DFT results

Task: estimate the rev-vdW-DF2 result for WPt2S3Se3 (Cm).
Answer: density of states within about 0.2 eV of the Fermi energy 0.420 states/eV per atom

Q: What does rMS-RPBEl give for Ta2Nb2VC5 (R3m) (+1.5% biaxial strain in the (0001) plane)?
A: The density of states within about 0.2 eV of the Fermi energy is 0.369 states/eV per atom.